DFT results

- Br₂Mn (P-3m1): r2SCAN+U+rVV10 monolayer total magnetic moment 5 μB per formula unit, layer height h from lowest to highest nucleus 3.04 angstrom, layer strain upon isolation from the bulk 0.0 %, interlayer d-spacing of the bulk 6.24 angstrom, minimum interlayer atom–atom distance 3.91 angstrom
- CuPS₃ (R-3): r2SCAN+rVV10 monolayer total magnetic moment 0.92 μB per formula unit, layer height h from lowest to highest nucleus 3.12 angstrom, layer strain upon isolation from the bulk 0.0 %, interlayer d-spacing of the bulk 6.37 angstrom, minimum interlayer atom–atom distance 3.79 angstrom